First-principles data

r2SCAN predicts that Y3PtZn3 [Imm2] has a volume of 22.1 Å³ per atom. r2SCAN predicts that CaCu2O4 [I4_1/a] has a gap slope with pressure of 11.5 meV/GPa, a calculated gap slope with log volume of -1.44 eV, a calculated least direct gap slope with log volume of -2.27 eV and a hydrostatic bulk modulus of 125 GPa. r2SCAN predicts that a neutral Ta vacancy in Ta12MoO33 [C2] (site 4c at 0.13 0.5 0.23, Ta-rich) has a defect formation energy of 14.37 eV. r2SCAN predicts that Li2Sr6Cd [Fmmm] has a volume of 42.9 Å³ per atom. r2SCAN+rVV10 predicts that C6H15NO8 [P21] has a nearest neighbours (H–O) of 0.98 Å, a nearest neighbours (H–N) of 1.03 Å, a nearest neighbours (C–H) of 1.09 Å and a nearest neighbours (C–O) of 1.23 Å. r2SCAN predicts that hexagonal CrSi2 (+1.5% [11-20] uniaxial strain) has a lowest optical phonon at the zone centre (negative if imaginary) of 207.4 cm⁻¹. HSE06 gives the (010) face of Cu3PSe3S [Cm] (terminated by CuSe over CuSe, from the bulk band edges) a surface electron affinity of 4.85 eV. r2SCAN+rVV10 with HSE06 band edges gives H_i in Zn3TeSe2 [Cc] (growth conditions most conducive to defect formation) a formation energy with Fermi level at valence band top (charge +1) of 1.03 eV and a formation energy with Fermi level at valence band top (charge -1) of 3.52 eV. r2SCAN predicts that Sr3Ge2B6O16 [P-1] (at 300 K) has a frequency below which heat is carried in 100 nm grains (50%) of 71 cm-1 and a frequency below which heat is carried in 100 nm grains (90%) of 227 cm-1. r2SCAN predicts that Mg2Cr3TiS8 [R-3m] has a bulk over shear modulus of 2.85, a longitudinal sound speed of 6.35 km/s, a transverse sound speed of 3.11 km/s, a mean sound speed of 3.49 km/s, a Debye temperature of 388 K and a minimum lattice thermal conductivity of 0.98 W/(m K). HSE06 gives Sr10Ca2Ga4Al10O32Te [I-4] a calculated least direct gap of 2.49 eV and a calculated band gap with spin-orbit coupling of 2.29 eV. r2SCAN+rVV10 gives the (001) face of suredaite (PbSnS3) (terminated by S over Pb, from the bulk band edges) a surface ionization energy of 5.62 eV. r2SCAN gives Cr3NiRh4 [I4/mmm] a bulk modulus of 195 GPa. r2SCAN + SOC gives Ba2NCl [R-3m] (remark: The undoped crystal's own electrons and holes change the coefficient by 10 μV/K or more up to 10¹⁸ per cm³ at 900 K, and the second set's often at heavier doping and lower temperature too. Those values hang on the gap, and on giving electrons and holes the same relaxation time. r2SCAN usually makes a gap too narrow. HSE06 gives these bands a gap of 1.88 eV) a undoped Seebeck coefficient with scattering by density of states (600 K) of -1017 μV/K and a undoped Seebeck coefficient with scattering by density of states (900 K) of -703 μV/K. r2SCAN gives Sc2MgZr [P4mm] a nearest neighbours (Sc–Zr) of 3.14 Å, a nearest neighbours (Mg–Zr) of 3.19 Å and a nearest neighbours (Sc–Mg) of 3.21 Å. r2SCAN+rVV10 gives amorphous Si0.62Al0.2La0.18O1.81 (remark: a learned potential made the glass) a density of 3.354 g/cm³, a Young's modulus of 78.760 GPa, a mean coordination of the cations of 4.664, a mean bond length of 1.922 Å and a formation energy of -3.160 eV/atom. BEEF-vdW gives the (100) face of LaAgZn2 [Pnma] (film thickness 10.5 Å) a work function of 3.38 eV. r2SCAN and r2SCAN+rVV10 gives ordered Hf0.5Ti0.5S3 [Pm] (remark: signs depend on the cell's orientation) an ions' part of the Pockels coefficient (r33) of 0.68 pm/V, an ions' part of the Pockels coefficient (r42) of -1.91 pm/V, an ions' part of the Pockels coefficient (r51) of -0.14 pm/V, an ions' part of the Pockels coefficient (r13) of -0.17 pm/V, an ions' part of the Pockels coefficient (r23) of 0.20 pm/V and an ions' part of the Pockels coefficient (r62) of -0.30 pm/V. HSE06 gives Se_O in amorphous O-Si (33.3 at.% Si, balance O) (site-averaged) (remark: this method failed its lab check; a learned potential made the glass; HSE06 spreads holes too much in silica) a transition level above valence band (+2/+1) of 0.49 eV, a transition level below conduction band (+2/+1) of 7.01 eV, a transition level above valence band (+1/0) of 1.93 eV and a transition level below conduction band (+1/0) of 5.56 eV. r2SCAN gives Sc4N2S3 [C2/m] (T = 600 K) a median free path (heat carriers) of 16 nm, a median speed (heat carriers) of 3.7 km/s and a median lifetime (heat carriers) of 3.8 ps. r2SCAN+rVV10 predicts that Y4GeBi2Se [P2/m] has a mean interband ε2 from 800 to 2500 nm of 13. r2SCAN gives ordered AuIn0.5Ga0.5O3 [C2/c] an energy above hull of 69 meV/atom, a cohesive energy of 3.92 eV/atom, a density of 9.40 g/cm³ and a formation energy with spin-orbit coupling of -1.025 eV/atom. r2SCAN+rVV10 gives the (211) face of MgTe [P4_2/mmc] a surface energy of 0.12 J/m². r2SCAN predicts that LaCo3Si7 [R-3c] has a unscreened plasma energy of free electrons of 1.76 eV, a least unscreened plasma energy over polarisations of 1.44 eV, a lowest plasmon of 17.69 eV, a sunlight absorbed by an opaque piece of 49 %, a daylight through a 10 nm film of 19 % and a width of hyperbolic range of 0.00 eV.